monoclinic PbCdSn₂Se₄ (space group C2/m) / DFT (r2SCAN) / hole effective mass mh* harmonically averaged over directions: 0.182 m0
Hg4SeTe3 (space group Amm2) / Stillinger-Weber (force field) / lowest optical phonon frequency at Γ (imaginary shown as negative): 38.74 cm-1